## N3ScW (P21/m, monoclinic), T/K = 300
r²SCAN results
median mean free path of heat-carrying phonons: 42 nm
κ-weighted median phonon speed: 3.0 km s⁻¹
τ_median of heat-conducting phonons: 14 ps

## GeLu2O5 (Pnma, orthorhombic), T/K = 600
r²SCAN results
median mean free path of heat-carrying phonons: 42 nm
κ-weighted median phonon speed: 2.9 km s⁻¹
τ_median of heat-conducting phonons: 11 ps

## BaCrO6Te (C2, monoclinic), T/K = 300
r²SCAN results
median mean free path of heat-carrying phonons: 17 nm
κ-weighted median phonon speed: 2.8 km s⁻¹
τ_median of heat-conducting phonons: 7.0 ps

## BaCaZnBi2 (Cmc21), at 600 K
r²SCAN+rVV10 results
median mean free path of heat-carrying phonons: 9.3 nm
κ-weighted median phonon speed: 1.5 km s⁻¹
τ_median of heat-conducting phonons: 5.9 ps

## Ag2Mn3S6 (C2/m), at 300 K
r²SCAN results
median mean free path of heat-carrying phonons: 1.5 nm
κ-weighted median phonon speed: 1.7 km s⁻¹
τ_median of heat-conducting phonons: 0.92 ps

## Heusler alloy GeRu2Ti, T/K = 600
r²SCAN results
median mean free path of heat-carrying phonons: 14 nm
κ-weighted median phonon speed: 2.7 km s⁻¹
τ_median of heat-conducting phonons: 5.4 ps

## AlIrLaO6 (P-31c, trigonal), T/K = 300
r²SCAN results
median mean free path of heat-carrying phonons: 18 nm
κ-weighted median phonon speed: 2.7 km s⁻¹
τ_median of heat-conducting phonons: 7.4 ps

## delafossite AgFeO2 (R-3m, rhombohedral), T/K = 600
r²SCAN+U results
median mean free path of heat-carrying phonons: 17 nm
κ-weighted median phonon speed: 3.8 km s⁻¹
τ_median of heat-conducting phonons: 4.5 ps